Calculations on Rh5Si2Y (#71) with r2SCAN yield a conventional cell volume (Z = 2) of 248.3 Å³.
With r2SCAN, we obtain for Ca4NiO6 (#167) a conventional cell volume (hexagonal axes, 66 atoms) of 799.6 Å³.
With r2SCAN, we obtain for B2BaO6Ti (#31) a conventional cell volume (Z = 2) of 254.0 Å³ and a volume per atom of 12.70 Å³.
Calculations on CN2Ti6 (#136) with r2SCAN yield a conventional cell volume of 225.7 Å³ and a number of atoms in the cell of 18.
With r2SCAN, we obtain for AsK2Pd3 (#194) a conventional cell volume (Z = 2) of 243.1 Å³.
Calculations on Co5MoRuW (#1) with PET-OMat-S (machine-learned potential) yield a conventional cell volume (Z = 3) of 288.5 Å³.
With r2SCAN+rVV10, we obtain for PdZr2 (#227) a conventional cell volume (96 atoms) of 1949 Å³.
Calculations on Cl6MnTl2V (#225) with PBE yield a conventional cell volume (Z = 4) of 1006 Å³.
Calculations on In2Al2AsSb3 (P3m1) with LDA yield a conventional cell volume of 235.4 Å³ and a number of formula units Z of 1.
Calculations on Se (#152) with MACE-MPA-0+D3(BJ) (machine-learned potential) (remark: doubtful: it relaxed to a cell whose proportions differ from the given one's by over 8%) yield a conventional cell volume (3 atoms) of 86.15 Å³.
Calculations on Br2Cl4KMoRb (#5) with r2SCAN yield a conventional cell volume (Z = 2) of 531.7 Å³ and a volume per atom of 29.54 Å³.
Calculations on Ta3Si4Ge2 (C2) with PET-OMAD-S (machine-learned potential) yield a conventional cell volume (Z = 2) of 266.5 Å³ and a volume per atom of 14.81 Å³.
With PBE+D3(BJ), we obtain for CuIn2 (#164) a conventional cell volume of 61.59 Å³ and a number of atoms in the cell of 3.
With PBEsol, we obtain for N2V2WZr (#51) a conventional cell volume (Z = 2) of 139.3 Å³ and a volume per atom of 11.61 Å³.
Calculations on D022 InPd3 with PBEsol yield a conventional cell volume of 125.2 Å³, a number of formula units Z of 2 and a volume per atom of 15.65 Å³.
With rVV10, we obtain for In2Mg2S2Se3 (#164) a conventional cell volume (Z = 1) of 227.2 Å³.